[r²SCAN+rVV10] zinc-blende BeSe (F-43m): magnetic moment = 0.00 μB per formula unit
[HSE06] triclinic Sc₄VFe₃O₁₂ (P-1) (remark: another spin order may be lower): total spin moment = 15.0 μB per formula unit
[PBE0] cubic Cs₃AlF₆ (Fm-3m): net moment = 0.00 μB per formula unit
[r²SCAN+rVV10] Cu16Mg8FeSn7Te32 (I-42m): net magnetic moment = 4.02 μB per formula unit
[BLYP] orthorhombic RuCo₂Ni₂RhAl₆ (Pmm2) (remark: another spin order may be lower): net moment per formula unit = 0.77 μB
[r²SCAN+rVV10] trigonal TiNi₃Sb₄ (P3m1): net moment = 0.02 μB per formula unit
[WC] orthorhombic Ni₃PdAu₂Zn₂ (Fmmm) (remark: another spin order may be lower): magnetic moment per formula unit = 0.94 μB
[r²SCAN+U+rVV10] cubic Mn₃Fe₄F₁₈ (I-43m): net magnetic moment per formula unit = 5.0 μB